Computed values

Calculations on C2 Ge3 Si3 in Pm, monoclinic with DFT (PBEsol) yield a conventional cell volume of 128.8 Å³, a number of atoms in the cell of 8 and a volume per atom of 16.10 Å³.
Calculations on Hg1 K2 Se4 Sn1 in I-42m, tetragonal with DFT (r2SCAN) yield a conventional cell volume of 465.1 Å³ and a number of formula units Z of 2.